Ca2ZnSn2 (space group C2/m)
functional: r2SCAN meta-GGA
calcium 3d density of states at the Fermi energy per eV per calcium atom: 0.21
zinc 3d density of states at the Fermi energy per eV per zinc atom: 0.005
tin 5s density of states at the Fermi energy per eV per tin atom: 0.020
tin 5p density of states at the Fermi energy per eV per tin atom: 0.16

Ba4SbBiO (space group #107)
functional: MACE-MPA-0 (machine-learned potential)
enthalpy of formation: -1.51 eV per atom

Ba2SnOF6 (space group Cc)
functional: r2SCAN meta-GGA
second-order elastic constant C44: 30.6 GPa
second-order elastic constant C55: 31.7 GPa
second-order elastic constant C66: 30.1 GPa
second-order elastic constant C15: -16.0 GPa
second-order elastic constant C25: 6.4 GPa
second-order elastic constant C35: -17.1 GPa

HgCa2F6 (space group #71), -2.4% biaxial strain in the (001) plane
functional: r2SCAN meta-GGA
softest optical mode frequency at q = 0 (negative if unstable): 103.6 cm-1
mean high-frequency relative permittivity: 2.532
orientationally averaged refractive index in the long-wavelength limit: 1.591

Pb4Pd5CoSe4 (space group #10)
functional: r2SCAN meta-GGA
theoretical density: 9.62 g/cm^3
decomposition energy ΔEd (compound minus competing phases): 47 meV atom⁻¹
cohesive energy of the solid: 3.73 eV per atom
total density of states (TDOS) at EF: 0.18 per eV per atom

Ni6Co5V (space group #71)
functional: r2SCAN meta-GGA
electric field gradient (EFG) Vzz at vanadium nuclei: -0.42 ×10²¹ V/m²
EFG asymmetry parameter η at the V site: 0.48
absolute value of the nuclear quadrupole coupling constant of vanadium: 0.531 MHz
highest V NQR frequency: 0.111 MHz

Pa3Cu2Si4 (space group C2/m)
functional: r2SCAN meta-GGA
ρλ along the worst axis: 35.4 ×10⁻¹⁶ Ω m²
current spin polarization: -18 %

BaTe3 (space group P-421m)
functional: HSE06 hybrid DFT
calculated min. direct gap: 1.60 eV

In7AlSb8 (space group F-43m)
functional: r2SCAN+rVV10 and r2SCAN
remark: signs depend on the cell's orientation
d14: 4.3 pC/N

Sr2TlInCl6 (space group R3)
functional: DFT (PBEsol)
c33: 19.45 GPa
c44: 8.36 GPa
frequency of the highest optical mode at Γ in the computed cell: 227.6 cm-1
VRH Poisson's ratio: 0.367
isotropic aggregate VP: 2.824 km s⁻¹
polycrystalline transverse sound velocity: 1.294 km s⁻¹

Mg3NiPd2 (space group P4/mmm)
functional: r2SCAN meta-GGA
3d orbital population per Ni atom (occupied states): 9.1
occupied Ni 3d band centre relative to EF: -1.68 eV
4d orbital population per Pd atom (occupied states): 9.6
occupied Pd 4d band centre relative to EF: -3.33 eV

Fe2YGeSi (space group #107), +1.5% biaxial strain in the (001) plane
functional: HSE06 hybrid DFT
remark: doubtful: it relaxed to a cell whose proportions differ from the given one's by over 8%
softest optical mode frequency at q = 0 (negative if unstable): 137.7 cm-1